Calculated properties

* AgMg2InTe4 [I-42m]: r2SCAN+rVV10 shear elastic modulus 13.0 GPa, Young's modulus 35.3 GPa, transverse contraction ratio 0.36, ρ_calc 4.86 g/cm³, bulk modulus of elasticity 41.0 GPa, AU 0.97
* La4Ir [#141]: DFT-r2SCAN shear elastic modulus 16.2 GPa, Young's modulus 42.2 GPa, transverse contraction ratio 0.30, ρ_calc 7.04 g/cm³, bulk modulus of elasticity 35.5 GPa, AU 0.07
* CuAuTe4 [#13]: r2SCAN+rVV10 shear elastic modulus 26.1 GPa, Young's modulus 64.5 GPa, transverse contraction ratio 0.23, ρ_calc 7.99 g/cm³, bulk modulus of elasticity 37.0 GPa, AU 1.2; vs experiment: CuAuTe4 (kostovite): density 8.43 g/cm³
* YCuZnAsP [P3m1]: DFT-r2SCAN shear elastic modulus 44 GPa, Young's modulus 113 GPa
* ScZr2Ga6 [#191]: DFT-r2SCAN shear elastic modulus 65.6 GPa, Young's modulus 163 GPa, transverse contraction ratio 0.24, ρ_calc 6.68 g/cm³, bulk modulus of elasticity 101 GPa, AU 0.44
* Ag2Mn2GeS6 [C2/m]: DFT-r2SCAN shear elastic modulus 20.8 GPa, Young's modulus 53.6 GPa, transverse contraction ratio 0.29, ρ_calc 4.57 g/cm³, bulk modulus of elasticity 32.5 GPa, AU 4.6
* NaVF3 [#62]: r2SCAN+U shear elastic modulus 31.3 GPa, Young's modulus 82.1 GPa, transverse contraction ratio 0.31, ρ_calc 3.57 g/cm³, bulk modulus of elasticity 71.7 GPa, AU 0.66
* Ta3Mo [#71]: DFT-r2SCAN shear elastic modulus 72.8 GPa, Young's modulus 197 GPa, transverse contraction ratio 0.35, ρ_calc 15.3 g/cm³, bulk modulus of elasticity 218 GPa, AU 0.37
* Sr3Rh2O7 [#139]: DFT-r2SCAN shear elastic modulus 69 GPa, Young's modulus 180 GPa
* Mo5Ge3 [I4/mcm]: DFT-r2SCAN shear elastic modulus 106 GPa, Young's modulus 276 GPa
* Y3CoAl3 [#12]: DFT-r2SCAN shear elastic modulus 37.9 GPa, Young's modulus 95.9 GPa, transverse contraction ratio 0.27, ρ_calc 4.34 g/cm³, bulk modulus of elasticity 67.3 GPa, AU 1.6
* LuAl3C3 [#194]: DFT-r2SCAN shear elastic modulus 152 GPa, Young's modulus 353 GPa, transverse contraction ratio 0.16, ρ_calc 5.73 g/cm³, bulk modulus of elasticity 172 GPa, AU 0.03
* CaPo [Fm-3m]: r2SCAN+rVV10 shear elastic modulus 23.9 GPa, Young's modulus 59.0 GPa, transverse contraction ratio 0.23, ρ_calc 6.02 g/cm³, bulk modulus of elasticity 36.9 GPa, AU 0.60; vs experiment: density 6.04 g/cm³ (halite type)
* MgAg6Al6 [#191]: DFT-r2SCAN shear elastic modulus 20.8 GPa, Young's modulus 57.9 GPa, transverse contraction ratio 0.39, ρ_calc 6.19 g/cm³, bulk modulus of elasticity 87.5 GPa, AU 1.7
* La2MgAu4Ga3 [#115]: DFT-r2SCAN shear elastic modulus 27.8 GPa, Young's modulus 75.8 GPa, transverse contraction ratio 0.36, ρ_calc 10.1 g/cm³, bulk modulus of elasticity 91.3 GPa, AU 0.58
* CaZn3O4 [#8]: DFT-r2SCAN shear elastic modulus 26.3 GPa, Young's modulus 73.5 GPa, transverse contraction ratio 0.40, ρ_calc 4.78 g/cm³, bulk modulus of elasticity 123 GPa, AU 0.48
* Cr2MnFeN [#123]: DFT-r2SCAN shear elastic modulus 108 GPa, Young's modulus 257 GPa, transverse contraction ratio 0.19, ρ_calc 6.56 g/cm³, bulk modulus of elasticity 138 GPa, AU 0.12
* FeIrBr6 [P-31c]: r2SCAN+U+rVV10 shear elastic modulus 13 GPa, Young's modulus 33 GPa
* Sc10Ga3Ge3 [#189]: DFT-r2SCAN shear elastic modulus 66.3 GPa, Young's modulus 157 GPa, transverse contraction ratio 0.18, ρ_calc 4.42 g/cm³, bulk modulus of elasticity 81.9 GPa, AU 0.13
* BaGdCuO2(BO3) [P4bm]: DFT-r2SCAN shear elastic modulus 63.9 GPa, Young's modulus 163 GPa
* ScHfCoRu [P4mm]: DFT-r2SCAN shear elastic modulus 84.5 GPa, Young's modulus 213 GPa, transverse contraction ratio 0.26, ρ_calc 9.83 g/cm³, bulk modulus of elasticity 148 GPa, AU 0.25
* MgMn4O4F6 [#1]: r2SCAN+U shear elastic modulus 38.9 GPa, Young's modulus 103 GPa, transverse contraction ratio 0.32, ρ_calc 4.07 g/cm³, bulk modulus of elasticity 90.8 GPa, AU 1.8
* Ni2RhIr [#8]: DFT-r2SCAN shear elastic modulus 115 GPa, Young's modulus 296 GPa, transverse contraction ratio 0.29, ρ_calc 13.8 g/cm³, bulk modulus of elasticity 227 GPa, AU 0.96
* Ag3Au3Ge10P12 [#5]: r2SCAN+rVV10 shear elastic modulus 43 GPa, Young's modulus 111 GPa